Calculated properties

| Formula | Symmetry | Case | Functional | Result |
|---|---|---|---|---|
| V<sub>3</sub>Te<sub>4</sub> | C2/m | strained +1.5% in shear between [100] and [010] | PBEsol+DMFT | calculated bandgap energy 0.00 eV |
| Zn<sub>3</sub>Ni<sub>2</sub>Si | Fd-3m | - | DFT-r2SCAN | Ni-projected mean phonon frequency 205 1/cm; Zn-projected mean phonon frequency 136 1/cm; Si-projected mean phonon frequency 312 1/cm |